| Crystal | Symmetry | System | Functional | Remark | Defect formation enthalpy with the Fermi energy at midgap [eV] |
|---|---|---|---|---|---|
| BaAl(BO3)F2 | P-62c, No. 190 | Vac_{O} center, in the growth that favours it most | r2SCAN with HSE06 band edges | further charges may be stable | 2.01 |
| Ca5Bi3F | I4/mcm | Sn on Bi's site, site 4a at 0 0 0.25, in the growth that favours it most | r2SCAN+rVV10 with HSE06 band edges | - | 0.07 |
| Cu6NbVTe8 | P-42m, No. 111 | Cu_{Nb} center, in the growth that favours it most | r2SCAN+rVV10 with HSE06 band edges | further charges may be stable | 0.98 |
| BaRh2Si9 | C2/c | Ge on Si's site, site 4e at 0 0.75 0.25, in the growth that favours it most | r2SCAN with HSE06 band edges | - | 0.31 |